First-principles data

Formula; Space group; Functional; Remark; Result
intermetallic Y3In2Al4; C2/m; DFT-r2SCAN; -; "convex hull distance ΔE_hull 50 meV/atom; E_coh 4.04 eV atom⁻¹; total DOS at the Fermi energy 0.35 per eV per atom; band-structure Sommerfeld coefficient γ_band 7.47 mJ/(mol K²); density ρ 5.00 g/cm^3"
Ag1 Br2 F4 Ir1; P-1; DFT-r2SCAN; -; "convex hull distance ΔE_hull 7 meV/atom; E_coh 3.20 eV atom⁻¹; total DOS at the Fermi energy 0.34 per eV per atom; band-structure Sommerfeld coefficient γ_band 6.48 mJ/(mol K²); density ρ 6.12 g/cm^3; formation energy with SOC -1.191 eV atom⁻¹"
Ca2NiPt4Sb3 (calcium nickel platinum antimonide); P-4m2; DFT-r2SCAN; -; "convex hull distance ΔE_hull 98 meV/atom; E_coh 4.61 eV atom⁻¹; total DOS at the Fermi energy 0.48 per eV per atom; band-structure Sommerfeld coefficient γ_band 11.3 mJ/(mol K²); density ρ 10.1 g/cm^3; formation energy with SOC -0.666 eV atom⁻¹"
intermetallic YSc3Pt2; Pmc21; DFT-r2SCAN; -; "convex hull distance ΔE_hull 9 meV/atom; E_coh 5.64 eV atom⁻¹; total DOS at the Fermi energy 0.92 per eV per atom; band-structure Sommerfeld coefficient γ_band 13.08 mJ/(mol K²); density ρ 7.92 g/cm^3; formation energy with SOC -1.043 eV atom⁻¹"
intermetallic Ti6AlBi; Amm2; DFT-r2SCAN; -; "convex hull distance ΔE_hull 33 meV/atom; E_coh 4.46 eV atom⁻¹; total DOS at the Fermi energy 0.72 per eV per atom; band-structure Sommerfeld coefficient γ_band 13.60 mJ/(mol K²); density ρ 6.11 g/cm^3; formation energy with SOC -0.193 eV atom⁻¹"
intermetallic PtCuAu2; P4/mmm; DFT-r2SCAN; -; "convex hull distance ΔE_hull 56 meV/atom; E_coh 4.14 eV atom⁻¹; total DOS at the Fermi energy 0.48 per eV per atom; band-structure Sommerfeld coefficient γ_band 4.52 mJ/(mol K²); density ρ 17.44 g/cm^3; formation energy with SOC -0.040 eV atom⁻¹"
LuZn11; Pm-3m; r2SCAN, quasi-harmonic to first order, at constant pressure, with the electrons' part, if any; -; heat capacity at constant pressure at room temperature (r2SCAN) 298 J/(mol K)
Fe6GeSi; P4/mmm; DFT-r2SCAN; -; "vibrational entropy at 50 K 16.0 J/(mol K); vibrational entropy at 100 K 60.0 J/(mol K); vibrational entropy at 200 K 152.8 J/(mol K); vibrational entropy at 298 K 221.6 J/(mol K); vibrational entropy at 600 K 354.4 J/(mol K); vibrational entropy at 1000 K 454.4 J/(mol K)"
pseudowollastonite-type SrGeO3; -; DFT-r2SCAN; -; "vibrational entropy at 50 K 9.0 J/(mol K); vibrational entropy at 100 K 33.0 J/(mol K); vibrational entropy at 200 K 78.5 J/(mol K); vibrational entropy at 298 K 113.5 J/(mol K); vibrational entropy at 600 K 188.5 J/(mol K); vibrational entropy at 1000 K 249.0 J/(mol K)"
In-Ga-Sn-Zn-O glass (cation ratio In:Ga:Sn:Zn = 33:26:22:19); -; r2SCAN+rVV10; a learned potential made the glass; "vibrational entropy S_vib at room temperature 2.56 k_B per atom; zero-point energy per atom 64.6 meV/atom"
La3FeGaS7 (lanthanum iron gallium sulfide); P63; DFT-r2SCAN; -; "vibrational entropy at 50 K 43 J/(mol K); vibrational entropy at 100 K 131 J/(mol K); vibrational entropy at 200 K 283 J/(mol K); vibrational entropy at 298 K 389 J/(mol K); vibrational entropy at 600 K 589 J/(mol K); vibrational entropy at 1000 K 740 J/(mol K)"
L12 NbRu3; Pm-3m; DFT-r2SCAN; -; "isobaric heat capacity at room temperature 100.0 J/(mol K); specific heat capacity at room temperature 0.253 J/(g K); C_el 3.2 J/(mol K)"